DFT results

HfSn3S4Se4 [P3m1] by HSE06+D3(BJ) => cell volume V (12 atoms) 278.6 Å³
SrTiO3 [Amm2] by DFT-r2SCAN => cell volume V 119.9 Å³, number of formula units Z 2, volume per atom 11.99 Å³
monoclinic Mn2Zn5 [#15] by DFT-r2SCAN => cell volume V 395.9 Å³, number of formula units Z 4
monoclinic Ag2SiS3 [#9] by DFT-r2SCAN => cell volume V 508.6 Å³, number of atoms in the cell 24, volume per atom 21.19 Å³
triclinic Ir3Sn4 [#2] by DFT-r2SCAN => cell volume V (7 atoms) 141.3 Å³
SnGe3 [I-42d] by LAK => cell volume V (16 atoms) 437.4 Å³
Ti6NbV2Zn3 [Cmmm] by optB88-vdW => cell volume V 377.3 Å³, number of atoms in the cell 24
trigonal Hf3Zr2TaN6 [#156] by DFT-r2SCAN => cell volume V (12 atoms) 138.7 Å³
orthorhombic Ta3Mo2 [#69] by DFT-PBEsol => cell volume V 332.9 Å³, number of atoms in the cell 20
monoclinic La2NiO5 [#11] by r2SCAN+U => cell volume V (Z = 2) 241.1 Å³, volume per atom 15.07 Å³
α-GeTe [#160] by SevenNet-l3i5 (machine-learned potential) => cell volume V (hexagonal axes, Z = 3) 170.6 Å³
rhombohedral Bi3InS6 [#160] by r2SCAN+D3(BJ) => cell volume V (hexagonal axes, Z = 3) 753.2 Å³
hexagonal Nb3Mn3Ge2Sb [#189] by DFT-PBE => cell volume V (Z = 1) 143.1 Å³, volume per atom 15.90 Å³
hexagonal CdS by WC => cell volume V (4 atoms) 98.57 Å³
cubic AuCu [#221] by DFT-PBEsol => cell volume V (2 atoms) 28.36 Å³
Au5Ag6Sn [Immm] by DFT-r2SCAN => cell volume V (Z = 2) 427.9 Å³